First-principles data

With r2SCAN+rVV10, we obtain for CaICl [C2/m] an electron mass (at 8° from the normal to the bc plane) of 3.8 m_e and an electron mass (across that direction) of 0.86 m_e. Calculations on Cs2Ga2BiAsO [Cm, No. 8] with DFT-PBEsol yield a shear modulus (Hill average) of 15.34 GPa, a Young's modulus (Hill average) of 38.24 GPa, a highest zone-centre vibration of the computed cell of 605.1 cm⁻¹, an energy of mixing from Cs2Ga2As2O and Cs2Ga2Bi2O in the C2/m structure of 28.18 meV/atom, a Poisson's ratio (Hill average) of 0.246 and a longitudinal speed of sound in a polycrystal of 2.796 km/s. Calculations on Ti2PdAs2 [P63/mmc, No. 194] with DFT (r2SCAN) yield an interband ε2 (3 eV) of 11 and an interband ε2 (5 eV) of 8.7. Calculations on Fe3Rh12Cu [P4/mmm] with DFT (r2SCAN) yield a mean Bader basin volume (Fe) of 9.8 Å³, a mean Bader basin volume (Rh) of 14.6 Å³ and a mean Bader basin volume (Cu) of 10.4 Å³. With MACE-MPA-0 (machine-learned potential), we obtain for Y4SbBi3 [P2/c, No. 13] a bulk modulus of 53 GPa. With r2SCAN with HSE06 band edges, we obtain for an aluminum vacancy (V_Al) in ordered AgAlTe0.5S1.5 [C2, No. 5] a unpaired electrons (charge -3) of 0.00. Calculations on Cs2Cd2Te2Se [C2/m, No. 12] with r2SCAN+rVV10 yield a calculated least direct gap with spin-orbit coupling of 1.71 eV. With r2SCAN+rVV10, we obtain for C17H14FIO2S [P-1, No. 2] a field gradient Vzz (S) of -19.3 ×10²¹ V/m², a field gradient's asymmetry (S) of 0.26, a quadrupole coupling size (S) of 32.4 MHz, a highest NQR line (S) of 16.4 MHz, a field gradient Vzz (I) of 108 ×10²¹ V/m² and a field gradient's asymmetry (I) of 0.03. Calculations on GeCu2O4 [Fddd, No. 70] (-1% biaxial strain parallel to (110)) with CHGNet 0.3.0 (machine-learned potential) (remark: without LO-TO splitting) yield a highest zone-center phonon frequency of 690 cm-1. With hybrid DFT (HSE06), we obtain for Ag3Al5 [Cm, No. 8] (+2% biaxial (001) strain at constant perpendicular cell length) a calculated band gap of 0.00 eV. With r2SCAN+rVV10 with HSE06 band edges, we obtain for Pm-3m NbO(110) on P-3m1 CaMg2Bi2(0001) (remark: this method failed a lab check: a barrier's change between two metals on one substrate) an electron barrier of 0.391 eV. With r2SCAN+rVV10, we obtain for CsAuI2 [C2/m, No. 12] a mean Bader charge (Cs) of 0.82 e, a mean Bader charge (Au) of -0.03 e and a mean Bader charge (I) of -0.39 e. Calculations on holes in the valence band of AlTe [P63/mmc, No. 194] with r2SCAN + SOC (remark: The undoped crystal's own electrons and holes change the coefficient by 10 μV/K or more up to 10¹⁸ per cm³ at 900 K, and the second set's often at heavier doping and lower temperature too. Those values hang on the gap, and on giving electrons and holes the same relaxation time. r2SCAN usually makes a gap too narrow. HSE06 gives these bands a gap of 1.38 eV) yield a Seebeck coefficient at 600 K (doping 1e+18 per cm³) of 512 μV/K, a Seebeck coefficient at 600 K (doping 1e+19 per cm³) of 315 μV/K and a Seebeck coefficient at 600 K (doping 1e+20 per cm³) of 135 μV/K. With r2SCAN+rVV10, we obtain for BaAgInP2 [C2/m] an electron density of states mass of 0.19 m_e, an effective density of conduction states at 300 K of 2.1e+18 per cm³, a distance to the next conduction band of 0.63 eV, a hole mass of 0.56 m_e, a hole density of states mass of 0.95 m_e and an effective density of valence states at 300 K of 2.3e+19 per cm³. With r2SCAN0+SOC, we obtain for NaAu3ZrSe2S2 [Cmm2, No. 35] a calculated smallest direct gap of 1.847 eV and a median energy of the optical transitions of 5.853 eV. With r2SCAN+rVV10, we obtain for Ba2MgAsP [Cmc21, No. 36] (at 300 kelvin) a cubic forces at classical thermal displacements percent of harmonic of 18, a four phonon percent of heat carrying phonons scattering of 5 and a tunnelling percent of conductivity of 4. With r2SCAN+rVV10, we obtain for Rb2MgBr4 [P21/m, No. 11] a mean electron effective mass of 0.37 m_e. With DFT (r2SCAN), we obtain for SrCuAsSe3 [P21/m, No. 11] a density of 5.39 g/cm³. Calculations on La6OsO12 [R-3] with DFT (r2SCAN) yield a site moments (Os) of 0.90 μB. With DFT (r2SCAN), we obtain for Mg3HfPt12 [P4/mmm, No. 123] an interband ε2 (0.5 eV) of 62, an interband ε2 (0.75 eV) of 47, an interband ε2 (1 eV) of 34, an interband ε2 (1.25 eV) of 30, an interband ε2 (1.5 eV) of 27 and an interband ε2 (2 eV) of 26. Calculations on Cs2GeCl5I [I4mm, No. 107] with DFT (LDA) (remark: doubtful: it includes the strain energy of another functional's geometry) yield a formation energy of -1.53 eV/atom. With r2SCAN+rVV10, we obtain for InRh4Te8 [F-43m] a unscreened plasma energy of free electrons of 1.49 eV, a lowest plasmon of 17.49 eV, a sunlight absorbed by an opaque piece of 55 %, a daylight through a 10 nm film of 30 % and a mean interband ε2 from 800 to 2500 nm of 18. With vdW-DF, we obtain for Pt5PdSe12 [C2/m, No. 12] a density of states within about 0.4 eV of the Fermi level of 0.209 states/eV per atom. With DFT (r2SCAN), we obtain for Co-Nb-Ta glass (12 at.% Nb and 5 at.% Ta, balance Co) (remark: a learned potential made the glass; some cells are partly ordered; this method failed its lab check) a vibrational thermal conductivity at 300 K of 0.84 W/(m K).